DFT results

* Tl2CuI2F2 (space group P-1, no. 2): r2SCAN+U+rVV10 per-atom electron population of the occupied I(5p) states 5.3, occupied I 5p band centre relative to the VBM -1.55 eV, per-atom electron population of the occupied F(2p) states 5.6, occupied F 2p band centre relative to the VBM -4.27 eV
* Fe3Co (space group Cmmm, no. 65): r2SCAN bulk modulus K 195 GPa
* Mg2CoTa2O8 (space group C2/c, no. 15): r2SCAN+U Mg RMS displacement per axis at 0 K 0.050 angstrom, Co RMS displacement per axis at 0 K 0.041 angstrom, Ta RMS displacement per axis at 0 K 0.028 angstrom, O RMS displacement per axis at 0 K 0.054 angstrom
* ordered RhSn0.75Ge0.25 (space group Pm, no. 6): r2SCAN free-carrier plasma frequency 4.89 eV, r.m.s. Fermi speed 6.51 ×10⁵ m/s, electrical resistivity times electron MFP 14.2 ×10⁻¹⁶ Ω m², plasma frequency along the direction where it is lowest 2.72 eV, largest intraband plasma frequency 6.12 eV, figure of merit ρλ along the optimal transport axis 9.12 ×10⁻¹⁶ Ω m²